Computed values

- YNiMnO$_{4}$ (No. 4): r²SCAN+U+rVV10 total magnetic moment per formula unit 2.00 μB
- ilmenite TiNiO3 (R-3): vdW-DF2 (remark: not the ground state) total magnetic moment per formula unit 2.0 μB
- VRu$_{2}$Ir (No. 63): DFT-r2SCAN total magnetic moment per formula unit 0.38 μB
- LaTbMgGa (No. 216): DFT-r2SCAN (remark: 4f moments left out) total magnetic moment per formula unit 0.00 μB
- W$_{2}$P (No. 129): DFT-PBE total magnetic moment per formula unit 0.00 μB
- TiIn$_{31}$P$_{32}$ (No. 215): DFT-r2SCAN (remark: the magnetic order is undecided) total magnetic moment per formula unit 1.00 μB
- YRhP (No. 194): DFT-r2SCAN total magnetic moment per formula unit 0.00 μB
- Ta$_{5}$Mn$_{4}$Ni (No. 123): DFT-r2SCAN total magnetic moment per formula unit 0.00 μB
- Ca$_{2}$GeO$_{4}$ (No. 164): DFT-r2SCAN total magnetic moment per formula unit 0.00 μB
- B2 MnNi: DFT-r2SCAN (remark: not the ground state) total magnetic moment per formula unit 0.05 μB
- CsSc2ThTe2 (Amm2): DFT-r2SCAN total magnetic moment per formula unit 0.00 μB
- Ti$_{2}$CrPd$_{9}$ (No. 123): DFT-r2SCAN total magnetic moment per formula unit 0.00 μB
- V4Pd5Cu (P4/m): DFT-r2SCAN total magnetic moment per formula unit 0.00 μB
- MoSiO$_{5}$ (No. 15): DFT-HSE06 total magnetic moment per formula unit 0.00 μB
- MgSiAs$_{2}$ (No. 33): r²SCANh total magnetic moment per formula unit 0.00 μB
- FeCo$_{3}$Al$_{4}$ (No. 123): DFT-r2SCAN total magnetic moment per formula unit 0.00 μB